Computed values

Formula & Symmetry & Case & Theory & Remark & Result \\
\hline
monolayer WS$_{2}$ stacked on monolayer ZrS$_{3}$ & - & - & r2SCAN+rVV10 with HSE06 band edges & this method failed a lab check: barrier for holes & band offset VBM(ZrS$_{3}$) − VBM(WS$_{2}$) -0.744 eV \\
Zn$_{3}$SeS$_{2}$ & Cc, #9 & - & r2SCAN shifted to the HSE06 gap & - & refractive index extrapolated to infinite wavelength 2.35; high-frequency dielectric constant ε$_{∞}$ 5.51; 589 nm refractive index 2.46; optical birefringence (λ → ∞) 0.000; refractive-index anisotropy at 589 nm 0.001; ν$_{d}$ 16 \\
Zn$_{7}$Se$_{5}$Te$_{2}$ & R3m, #160 & - & PBEsol & - & heat of formation -0.6 eV/atom \\
α-quartz SiO$_{2}$ & - & substitutional C on the O site complexed with the Na interstitial ($\mathrm{C_{O}}$–$\mathrm{Na_{i}}$) & HSE06 & C_O–Na_i(+3) may not be converged; the host may rearrange around C_O–Na_i(+3) & net magnetic moment of the defect with charge +3 0 Bohr magnetons \\
Sb3Se4 & C2/m & - & r2SCAN+rVV10 & - & reflectivity at 450 nm 65 %; reflectivity at 550 nm 62 %; reflectivity at 633 nm 60 %; reflectivity at 650 nm 61 % \\
SrLa$_{2}$Se$_{2}$S$_{2}$ & I2$_{1}$2$_{1}$2$_{1}$, #24 & - & HSE06 & - & calculated bandgap energy 2.6 eV \\
C$_{6}$H$_{5}$NO$_{7}$PbS & P-1, #2 & - & r2SCAN+rVV10 & - & avg. Bader vol. (N) 6.7 Å^3; avg. Bader vol. (H) 4.1 Å^3; avg. Bader vol. (Pb) 21.7 Å^3; avg. Bader vol. (C) 10.0 Å^3; avg. Bader vol. (O) 15.8 Å^3; avg. Bader vol. (S) 5.1 Å^3 \\
MgMn3CrO8 & C2/m & - & r2SCAN+U & - & Cr quadrupolar coupling magnitude 3.20 MHz; highest Cr NQR frequency 1.66 MHz \\
interface between Be$_{3}$Co and a-ZrO$_{2}$ & - & - & r2SCAN with HSE06 band edges & a learned potential made the glass; doubtful & p-type Schottky barrier height 4.18 eV \\
Rb$_{2}$SeCl$_{4}$IBr & I4mm, #107 & +2.4% biaxial strain in the (110) plane & r²SCAN & - & volume 33 A^3/atom \\
Mn$_{5}$Cr$_{4}$O$_{12}$ & P-1, #2 & - & r2SCAN+U & - & formation energy relative to the convex hull 13 meV atom⁻¹; volumetric mass density 4.90 g/cc \\
Nb2Ir2InSb & I-42d & (001) surface, ending in half a plane of Ir over Nb2InSb, from the bulk band edges & r²SCAN & - & VBM depth below vacuum 4.5 eV \\